Simulation summary

When free carriers (electrons) in orthorhombic LaY7O12 (I212121) is calculated with HSE06 + spin-orbit coupling, the Seebeck coefficient at 600 K (doping 1e+18 per cm³) is -507 μV/K, the Seebeck coefficient at 600 K (doping 1e+19 per cm³) is -311 μV/K, the Seebeck coefficient at 600 K (doping 1e+20 per cm³) is -135 μV/K and the Seebeck coefficient at 600 K (doping 1e+21 per cm³) is -16 μV/K.

When holes in hexagonal CaPdTe (P63/mmc) is calculated with r²SCAN + spin-orbit coupling (remark: The undoped crystal's own electrons and holes change the coefficient by 10 μV/K or more up to 10¹⁸ per cm³ at 300 K, up to 10¹⁹ at 600 K and up to 10²⁰ at 900 K, and the second set's often at heavier doping and lower temperature too. Those values hang on the gap, and on giving electrons and holes the same relaxation time. r2SCAN usually makes a gap too narrow. HSE06 gives these bands a gap of 0.14 eV), the Seebeck coefficient at 600 K (doping 1e+18 per cm³) is 42 μV/K, the Seebeck coefficient at 600 K (doping 1e+19 per cm³) is 125 μV/K and the Seebeck coefficient at 600 K (doping 1e+20 per cm³) is 98 μV/K.

When electrons in LiAsF6·3H2O (P63mc) is calculated with r²SCAN + spin-orbit coupling, the Seebeck coefficient at 600 K (doping 1e+18 per cm³) is -582 μV/K, the Seebeck coefficient at 600 K (doping 1e+19 per cm³) is -384 μV/K, the Seebeck coefficient at 600 K (doping 1e+20 per cm³) is -196 μV/K and the Seebeck coefficient at 600 K (doping 1e+21 per cm³) is -53 μV/K.

We ran HSE06 + spin-orbit coupling on holes in monoclinic AgInO(SeO4) (C2/c) and found that its Seebeck coefficient at 600 K (doping 1e+18 per cm³) is 741 μV/K, its Seebeck coefficient at 600 K (doping 1e+19 per cm³) is 543 μV/K, its Seebeck coefficient at 600 K (doping 1e+20 per cm³) is 346 μV/K and its Seebeck coefficient at 600 K (doping 1e+21 per cm³) is 160 μV/K.

When free carriers (electrons) in tetragonal Ca3ZnON2 (P4/mmm) is calculated with r²SCAN + spin-orbit coupling (remark: The undoped crystal's own electrons and holes change the coefficient by 10 μV/K or more up to 10¹⁹ per cm³ at 900 K, and the second set's often at heavier doping and lower temperature too. Those values hang on the gap, and on giving electrons and holes the same relaxation time. r2SCAN usually makes a gap too narrow. HSE06 gives these bands a gap of 1.47 eV), the Seebeck coefficient at 600 K (doping 1e+18 per cm³) is -670 μV/K, the Seebeck coefficient at 600 K (doping 1e+19 per cm³) is -480 μV/K, the Seebeck coefficient at 600 K (doping 1e+20 per cm³) is -284 μV/K and the Seebeck coefficient at 600 K (doping 1e+21 per cm³) is -104 μV/K.

When free carriers (electrons) in rhombohedral Ca2Hf7O16 (R-3) is calculated with HSE06 + spin-orbit coupling, the Seebeck coefficient at 600 K (doping 1e+18 per cm³) is -755 μV/K, the Seebeck coefficient at 600 K (doping 1e+19 per cm³) is -556 μV/K, the Seebeck coefficient at 600 K (doping 1e+20 per cm³) is -357 μV/K and the Seebeck coefficient at 600 K (doping 1e+21 per cm³) is -150 μV/K.

We ran HSE06 + spin-orbit coupling on holes in monoclinic Y2(CN2)3 (C2/m) and found that its Seebeck coefficient at 600 K (doping 1e+18 per cm³) is 704 μV/K, its Seebeck coefficient at 600 K (doping 1e+19 per cm³) is 506 μV/K, its Seebeck coefficient at 600 K (doping 1e+20 per cm³) is 310 μV/K and its Seebeck coefficient at 600 K (doping 1e+21 per cm³) is 129 μV/K.

We ran HSE06 + spin-orbit coupling on holes in rhombohedral As8Te9 (R-3m) and found that its Seebeck coefficient at 600 K (doping 1e+18 per cm³) is -44 μV/K, its Seebeck coefficient at 600 K (doping 1e+19 per cm³) is -31 μV/K, its Seebeck coefficient at 600 K (doping 1e+20 per cm³) is 77 μV/K and its Seebeck coefficient at 600 K (doping 1e+21 per cm³) is 58 μV/K.